DFT results

tetragonal Al₂CoSi (I4/mmm, tetragonal)
functional: r²SCAN
energy of formation: -0.3 eV per atom

Li2CrHfS4 (P2/m)
functional: r²SCAN
field gradient Vzz (Cr): -3.43 ×10²¹ V/m²
field gradient's asymmetry (Cr): 0.14
quadrupole coupling size (Cr): 12.4 MHz
highest NQR line (Cr): 6.24 MHz
field gradient Vzz (Hf): -3.19 ×10²¹ V/m²
field gradient's asymmetry (Hf): 0.46

monoclinic Ga₄La₃Si₂ (C2/m, monoclinic)
functional: r²SCAN
elastic constant (C46): -2.2 GPa

trigonal Zr₂HfS₂Se₄ (P3m1, trigonal), -0.75% (0001) biaxial strain
functional: rVV10
remark: without LO-TO splitting
top optical phonon: 309 cm⁻¹

tetragonal AlLaLi₂O₄ (I4̄2m, tetragonal)
functional: r²SCAN
remark: doubtful: two programs disagree under PBEsol
mean electron mass: 1.03 electron masses

KLiY2O4 (Cmcm)
functional: HSE
computed least direct gap: 5.23 eV
computed band gap with spin-orbit coupling: 5.18 eV

orthorhombic sodium hydrogen cyanamide (Pbcm, orthorhombic)
functional: r²SCAN
remark: without LO-TO splitting
top optical phonon: 3459 cm⁻¹

triclinic TiCrO₃ (P1, triclinic)
functional: r2SCAN+U
Curie Weiss temperature: -49 K

monoclinic Cu₂CsGeF₈ (C2/m, monoclinic)
functional: r²SCAN
energy above hull: 104 meV/atom
cohesive energy: 3.88 eV/atom
density: 4.48 g/cm³

monoclinic Ca₅SrTe₆ (C2/m, monoclinic)
functional: r²SCAN
volume: 33 Å³ per atom

non-crystalline Ge₁₈As₉Te₇₃ (at.%)
functional: r²SCAN
remark: a learned potential made the glass
static dielectric constant: 29.450

cubic RhAlLa₂O₆ (Fm3̄m, cubic)
functional: r2SCAN with spin–orbit coupling
valence spin splitting: 0.00 meV
valence spin splitting coefficient α: 0.00 eV Å
conduction spin splitting: 0.00 meV
conduction spin splitting coefficient α: 0.00 eV Å

monoclinic Al₄SiO₈ (C2/m, monoclinic)
functional: r²SCAN
vibrational free energy (50 K): 96 meV/atom
vibrational free energy (100 K): 95 meV/atom
vibrational free energy (200 K): 92 meV/atom
vibrational free energy (298 K): 84 meV/atom
vibrational free energy (600 K): 28 meV/atom
vibrational free energy (1000 K): -97 meV/atom

orthorhombic GaIrRhY₂ (Imm2, orthorhombic)
functional: r²SCAN
remark: metallic, and in good metals electrons carry most of the heat
bulk over shear modulus: 3.17
longitudinal sound speed: 4.40 km/s
transverse sound speed: 2.07 km/s
mean sound speed: 2.33 km/s
Debye temperature: 256 K
minimum lattice thermal conductivity: 0.64 W/(m K)

GaP (F-43m), Sc migration by the vacancy mechanism, zinc-blende, on Ga's site, paired with a vacancy of Ga, charge -3
functional: r²SCAN
migration barrier (in all three dimensions): 2.14 eV
top of the highest hop in which the guest moves: 0.34 eV

orthorhombic BiAgOF₂ (Cmcm, orthorhombic)
functional: r²SCAN
field gradient Vzz (Ag): -16.3 ×10²¹ V/m²
field gradient's asymmetry (Ag): 0.03
field gradient Vzz (Bi): 32.9 ×10²¹ V/m²
field gradient's asymmetry (Bi): 0.10
quadrupole coupling size (Bi): 336 MHz
highest NQR line (Bi): 55.9 MHz

monoclinic Ag₂AsS₂ (C2/m, monoclinic)
functional: r²SCAN
electrons per atom (filled shells, Ag 4d): 9.8
band centre from the Fermi level (filled shells, Ag 4d): -4.05 eV
electrons per atom (filled shells, As 4s): 1.7
band centre from the Fermi level (filled shells, As 4s): -11.20 eV
electrons per atom (filled shells, As 4p): 3.1
electrons per atom (filled shells, S 3p): 4.7

calcite-type chromium borate
functional: r2SCAN+U
Curie temperature: 6.9 K
mean field temperature: 9.8 K
Curie Weiss temperature: 9.8 K
magnon bandwidth: 3.8 meV
spin wave stiffness: 8.2 meV Å²
exchange stiffness: 0.23 pJ/m

Si5GeP6 (Cm)
functional: HSE06+D3(BJ)
hole mass (harmonic mean over directions): 0.303 m_e
highest zone-centre vibration of the computed cell: 576.7 cm⁻¹
energy of mixing from SiP and GeP in the R-3m structure: 1.726 meV/atom

Pd5Pt2Ag2 (P-1)
functional: r²SCAN
states at the Fermi level per eV per atom of its element (Pd 4d): 1.20
states at the Fermi level per eV per atom of its element (Pt 5d): 1.45
states at the Fermi level per eV per atom of its element (Ag 4d): 0.16

monoclinic Zr₂TeS₃ (C2/m, monoclinic)
functional: r2SCAN with spin–orbit coupling
remark: The undoped crystal's own electrons and holes change the coefficient by 10 μV/K or more up to 10¹⁹ per cm³ at 300 K, up to 10²⁰ at 600 K and up to 10²⁰ at 900 K, and the second set's often at heavier doping and lower temperature too. Those values hang on the gap, and on giving electrons and holes the same relaxation time. r2SCAN usually makes a gap too narrow. HSE06 gives these bands a gap of 0.39 eV
undoped conductivity over relaxation time (best conducting, 300 K): 1.1 ×10¹⁸ per Ω m s
undoped conductivity over relaxation time (best conducting, 600 K): 8.0 ×10¹⁸ per Ω m s
undoped conductivity over relaxation time (best conducting, 900 K): 19 ×10¹⁸ per Ω m s
undoped conductivity over relaxation time (second, 300 K): 0.65 ×10¹⁸ per Ω m s
undoped conductivity over relaxation time (second, 600 K): 3.9 ×10¹⁸ per Ω m s
undoped conductivity over relaxation time (second, 900 K): 7.8 ×10¹⁸ per Ω m s

Ca₄Sb₂O(001) (I4/mmm)/PbTe(100) (Fm3̄m) interface
functional: r2SCAN+rVV10 with HSE06 band edges
valence offset (film less substrate): 0.0517 eV
conduction offset (film less substrate): 1.03 eV

monoclinic InBa₂Se₄ (P2₁/m, monoclinic)
functional: r2SCAN+rVV10
field gradient Vzz (In): 11.2 ×10²¹ V/m²
field gradient's asymmetry (In): 0.35
quadrupole coupling size (In): 210 MHz
highest NQR line (In): 34.6 MHz

tetragonal Ir₂TaTiLa (I4̄m2, tetragonal)
functional: r²SCAN
energy of formation: -0.8 eV per atom